Co3SiGe2 (P-3m1) | DFT (PBEsol) | volume of the conventional unit cell (6 atoms) 68.85 Å³ | volume per atom 11.47 Å³
Mg4PdPt4 (I4/mmm) | r2SCAN meta-GGA | cell volume V (Z = 2) 277.9 Å³ | volume per atom 15.44 Å³
Hg3STe2 (Imm2) | r2SCAN+rVV10 | cell volume 377.3 Å³ | number of atoms in the cell 12 | volume per atom 31.45 Å³
epsilon-niobium nitride | r2SCAN meta-GGA | unit cell volume 86.96 Å³ | number of atoms in the cell 8
Pd2PtSn (P4/mmm) | HSE06 hybrid DFT | unit cell volume 64.05 Å³ | number of atoms in the cell 4
RbMnH3 (Pm-3m) | r2SCAN+rVV10 | volume of the conventional unit cell (Z = 1) 66.75 Å³
Mn6SiB2 (Immm) | r2SCAN meta-GGA | volume of the unit cell 378.0 Å³ | number of formula units Z 4
Li2Ba2BeSi5O14 (Cc) | r2SCAN meta-GGA | unit-cell volume 1164 Å³ | number of formula units Z 4
NaGaTeSe (Cc) | r2SCAN+rVV10 | volume of the unit cell (16 atoms) 459.0 Å³
NiMo2O6 (P4_2/mnm) | r2SCAN meta-GGA | unit cell volume (18 atoms) 190.8 Å³
Mg4HgO5 (I4/m) | DFT (PBEsol) | volume of the unit cell 210.3 Å³ | number of atoms in the cell 20
Pd3Bi2 (Pmmn) | r2SCAN meta-GGA | cell volume V 202.8 Å³ | number of atoms in the cell 10
Ag25Bi3O18 (P-3) | r2SCAN meta-GGA | unit cell volume (Z = 1) 730.0 Å³
KAuTe (P6_3/mmc) | PBE+D3 | unit cell volume (6 atoms) 182.1 Å³ | volume per atom 30.35 Å³
LaCuSbO (P4/nmm) | DFT (PBE) | unit cell volume (8 atoms) 166.9 Å³
K2HfTe2Cl (P-3m1) | DFT (PBEsol) | volume of the conventional unit cell (Z = 1) 178.0 Å³
Sn3Si2C3 (Fmm2) | DFT (PBEsol) (remark: doubtful: it relaxed to a cell whose proportions differ from the given one's by over 8%) | volume of the conventional unit cell (Z = 4) 541.2 Å³ | volume per atom 16.91 Å³
Ta2IrAl3 (P6_3/mmc) | r2SCAN meta-GGA | cell volume V 183.0 Å³ | number of atoms in the cell 12
TiSi2O6 (C2) | rigid-ion Morse (force field) | volume of the unit cell (Z = 2) 258.5 Å³
YRh4Si6 (I-42m) | DFT (PBEsol) | unit cell volume (22 atoms) 352.2 Å³
ZnHg4Se2Te3 (I-4m2) | Stillinger-Weber (force field) | volume of the unit cell 606.5 Å³ | number of formula units Z 2 | volume per atom 30.32 Å³
BaSrHfPbO6 (Pmmm) | MACE-MPA-0 (machine-learned potential) | unit cell volume 152.6 Å³ | number of atoms in the cell 10
PdIn2 (R-3m) | r2SCAN meta-GGA | unit cell volume (hexagonal axes) 187.7 Å³ | number of atoms in the cell 9 | volume per atom 20.85 Å³
CoRu6Cu5 (Immm) | PET-OMat-S (machine-learned potential) | volume of the unit cell 308.7 Å³ | number of formula units Z 2